{"compound": "CaSiN2", "space_group": "I-42d, no. 122", "system": "P = 15 GPa", "method": "PBEsol", "static dielectric constant ε0": 12}
{"compound": "Pt2YMg4", "space_group": "P42/mnm, no. 136", "system": "neutral interstitial boron atom, calculated in a cell of 28 atoms", "method": "r²SCAN+SOC", "DOS within ~0.4 eV of EF [states/eV per atom]": 0.464}
{"compound": "AgPt5Y6", "space_group": "Immm, no. 71", "method": "r2SCAN", "interband part of Im ε(ω) at a photon energy of 3 eV": 5.3, "interband part of Im ε(ω) at a photon energy of 5 eV": 13}
{"compound": "AuBaGe", "space_group": "P213, no. 198", "method": "r2SCAN", "Ba-site Vzz [×10²¹ V/m²]": -1.44, "asymmetry parameter of the electric field gradient at Ba": 0.00, "absolute value of eQV_zz/h at the barium nucleus [MHz]": 8.20, "frequency of the uppermost Ba NQR line [MHz]": 4.10, "asymmetry parameter of the electric field gradient at Ge": 0.00}
{"compound": "NiCo3Mn4(110)", "space_group": "P4/mmm, no. 123", "system": "10.0 Å thick", "method": "MEAM (force field)", "surface energy γ [J m⁻²]": 1.6}
{"compound": "Ni4Pt3", "space_group": "Immm, no. 71", "system": "FM ordering", "method": "r2SCAN", "DOS within ~0.4 eV of EF [states/eV per atom]": 1.058, "spin polarization around the Fermi energy [%]": -64.94, "largest local spin magnetic moment μ_spin [μB]": 0.903}
{"compound": "Zr2GaCa2N5", "space_group": "P3m1, no. 156", "method": "r2SCAN", "formation energy per atom [eV atom⁻¹]": -1.5}
{"compound": "UBiLiS4", "space_group": "Imma, no. 74", "method": "r²SCAN+rVV10", "distance to the convex hull [meV per atom]": 27, "crystal binding energy relative to isolated atoms [eV atom⁻¹]": 4.45, "volumetric mass density [g cm⁻³]": 5.35, "ΔEf with SOC [eV atom⁻¹]": -1.188}
{"compound": "ordered BaMg1.5Zn0.5Ge2", "space_group": "P-4m2, no. 115", "method": "r2SCAN", "volumetric mass density [g cm⁻³]": 4.89}
{"compound": "ordered TiGa0.2Al0.8", "space_group": "P4/mmm, no. 123", "method": "r2SCAN", "ratio of absorption cross-section to particle volume for a small sphere suspended in water at wavelengths of 400 to 700 nm [μm²/μm³]": 16, "ratio of absorption cross-section to particle volume for a small sphere suspended in water at wavelengths of 700 to 1350 nm [μm²/μm³]": 7.1}
{"compound": "BiRhCl6", "space_group": "C2", "system": "on the lattice of BiRhBr6", "method": "RS-DDH+SOC", "calculated band gap [eV]": 3.5}
{"compound": "Fe6MgSc12", "space_group": "Im-3, no. 204", "method": "r2SCAN", "N_3d(EF) of Sc in states/(eV·Sc atom)": 0.97, "N_3d(EF) of Fe in states/(eV·Fe atom)": 0.60}